| Crystal | Symmetry | Case | Functional | Result |
|---|---|---|---|---|
| monoclinic Ca$_{4}$Y$_{7}$PbO$_{16}$ | Cm, no. 8 | dopants close together | r2SCAN+rVV10 | pairwise interaction energy ΔE$_{int}$ (positive = repulsive) -0.738 eV |
| hexagonal CaAuAs | P6$_{3}$/mmc, no. 194 | - | r2SCAN | mean on-site force constant Φ$_{ii}$ of Ca 51 N/m; mean on-site force constant Φ$_{ii}$ of Au 86 N/m; mean on-site force constant Φ$_{ii}$ of As 115 N/m |